DFT results

GaBNSb in R3m by DFT (PBEsol) => conventional cell volume (hexagonal axes) 180.3 Å³, number of atoms in the cell 12, volume per atom 15.02 Å³
Si in Pm-3m by DFT (PBEsol) => conventional cell volume (1 atom) 15.90 Å³
SrPdP in I41md by DFT-LDA => conventional cell volume 246.6 Å³, number of atoms in the cell 12, volume per atom 20.55 Å³
In2Zr in I4_1/amd by r2SCAN meta-GGA => conventional cell volume (24 atoms) 531.4 Å³
Ni6FeCr in P4/mmm by DFT (PBEsol) => conventional cell volume (8 atoms) 84.92 Å³, volume per atom 10.62 Å³
Fe2P-type barium chloride by PET-MAD-S 1.6+D3(BJ) (machine-learned potential) => conventional cell volume (9 atoms) 260.5 Å³, volume per atom 28.95 Å³
AuTa in Cmme by HSE06 hybrid DFT => conventional cell volume (8 atoms) 140.8 Å³, volume per atom 17.60 Å³
Ni2Co in Pm by r2SCAN meta-GGA => conventional cell volume 63.54 Å³, number of formula units Z 2